According to r2SCAN, interstitial F in LaPd2Al10 (space group Fmmm) has a binding energy of one added F atom of 3.33 eV, a volume that one added F atom takes up of 9.8 Å³ and a change of the cell's net moment with one F atom added of 0.00 μB.
At the r2SCAN level, fluorine in an interstitial position in Ti4N5 (space group #87) (remark: with one N atom pushed out of its site, with the framework broken) shows a binding energy of one added F atom of 0.53 eV.